Calculated properties

r2SCAN with HSE06 band edges run on LiNbO3-type ZnGeO₃, Al incorporated on the Ge sublattice, in the growth that favours it most finished: formation energy (charge +1, Fermi level at VBM) = 1.75 eV, formation energy (charge 0, Fermi level at VBM) = 1.68 eV, formation energy (charge -1, Fermi level at VBM) = 2.42 eV
r2SCAN+U run on MgFeScO₄ [P4₁22, #91] finished: volumetric mass density = 4.03 g cm⁻³, decomposition energy (negative if stable) = 43 meV/atom
r2SCAN+rVV10 run on V2O5 [C2/m], at 600 K finished: phonon thermal conductivity along the a axis = 3.4 W/(m·K), lattice thermal conductivity along [010] = 5.5 W/(m·K), κ_ph ∥ c = 2.2 W/(m·K)
r2SCAN+U run on KCr(C2O4)2·2H2O [C2/m] finished: electric field gradient (EFG) V_zz at potassium nuclei = 1.50 ×10²¹ V/m², η_Q(K) = 0.04, magnitude of the K quadrupole coupling constant = 2.19 MHz, maximum potassium nuclear quadrupole resonance (NQR) frequency = 1.10 MHz, electric field gradient (EFG) V_zz at chromium nuclei = -2.30 ×10²¹ V/m², η_Q(Cr) = 0.25
r²SCAN run on CdTe, +3% uniaxial strain along [110] (remark: doubtful) finished: relative permittivity ε_r (electronic contribution, averaged over directions) = 7.577, average lattice thermal conductivity at room temperature = 6.067 W/(m·K), average κ_L at room temperature (isotopically pure) = 6.186 W/(m·K), orientationally averaged refractive index in the long-wavelength limit = 2.753; vs experimental value: unstrained CdTe (F-43m): refractive index = 2.67 (below the gap); unstrained CdTe (sphalerite, F-43m): electronic permittivity = 7.21; unstrained CdTe (zincblende, F-43m): thermal conductivity = 0.06 W/(cm K), or 6 W/(m K)
SCAN+rVV10 run on MnS [I4̄m2, #119] finished: total magnetic moment per atom = 0.00 μ_B/atom
PET-OMAD-S (machine-learned potential) run on Ag₃PSe₄ [P4̄3m, #215] finished: E_form = -0.03 eV per atom
HSE run on CuGeAsS [R3m] finished: calculated smallest direct gap = 0.45 eV
r2SCAN + SOC run on SrCaB5O9Cl·H2O [P1], holes finished: Seebeck coefficient at 900 K and a carrier concentration of 1e+18 cm⁻³ = 784 μV K⁻¹, Seebeck coefficient at 900 K and a carrier concentration of 1e+19 cm⁻³ = 585 μV K⁻¹, Seebeck coefficient at 900 K and a carrier concentration of 1e+20 cm⁻³ = 387 μV K⁻¹, Seebeck coefficient at 900 K and a carrier concentration of 1e+21 cm⁻³ = 186 μV K⁻¹
r2SCAN with HSE06 band edges run on Cu₂MgO₄ [I4₁/a, #88], native Cu interstitial (remark: further charges may be stable) finished: (3+/2+) triple donor level above the valence band = 0.39 eV, (3+/2+) triple donor level below the conduction band = 1.73 eV, (2+/1+) double donor level above the valence band = 1.29 eV, (2+/1+) double donor level below the conduction band = 0.83 eV
r²SCAN run on Ba2RuZn4 [I4/mmm] (remark: metallic, and in good metals electrons carry most of the heat) finished: Pugh ratio (K/G) = 3.13, longitudinal speed of sound = 3.19 km s⁻¹, shear wave velocity = 1.51 km s⁻¹, average elastic wave velocity v_m = 1.70 km s⁻¹, θ_D = 165 K, κ_min = 0.37 W/(m·K)
r²SCAN run on Pd4Cu3Ge2 [C2/m] finished: real permittivity ε′ at 633 nm = -7.1, optical dielectric constant (imaginary part, 633 nm) = 11